compound & symmetry & system & method & result \\
\hline
yttrium magnesium indium sulfide (YMgInS$_{4}$) & Imma, no. 74 & negative charge carriers (e⁻) & r²SCAN + SOC & absolute Seebeck coefficient S(T = 900 K) at doping level N = 1e+18 cm⁻³ -450 uV/K; absolute Seebeck coefficient S(T = 900 K) at doping level N = 1e+19 cm⁻³ -258 uV/K; absolute Seebeck coefficient S(T = 900 K) at doping level N = 1e+20 cm⁻³ -102 uV/K \\
Au$_{3}$NbTe$_{2}$Se$_{2}$ & Cmm2, no. 35 & negative charge carriers (e⁻) & HSE06 + SOC & absolute Seebeck coefficient S(T = 900 K) at doping level N = 1e+18 cm⁻³ -764 uV/K; absolute Seebeck coefficient S(T = 900 K) at doping level N = 1e+19 cm⁻³ -567 uV/K; absolute Seebeck coefficient S(T = 900 K) at doping level N = 1e+20 cm⁻³ -370 uV/K; absolute Seebeck coefficient S(T = 900 K) at doping level N = 1e+21 cm⁻³ -181 uV/K \\
RbPO$_{3}$ & P2$_{1}$/c, no. 14 & negative charge carriers (e⁻) & HSE06 + SOC & absolute Seebeck coefficient S(T = 900 K) at doping level N = 1e+18 cm⁻³ -542 uV/K; absolute Seebeck coefficient S(T = 900 K) at doping level N = 1e+19 cm⁻³ -345 uV/K; absolute Seebeck coefficient S(T = 900 K) at doping level N = 1e+20 cm⁻³ -162 uV/K \\
thallium erbium sulfide (TlErS$_{2}$) & R-3m, no. 166 & negative charge carriers (e⁻) & r²SCAN + SOC & absolute Seebeck coefficient S(T = 900 K) at doping level N = 1e+18 cm⁻³ -733 uV/K; absolute Seebeck coefficient S(T = 900 K) at doping level N = 1e+19 cm⁻³ -535 uV/K; absolute Seebeck coefficient S(T = 900 K) at doping level N = 1e+20 cm⁻³ -338 uV/K; absolute Seebeck coefficient S(T = 900 K) at doping level N = 1e+21 cm⁻³ -153 uV/K \\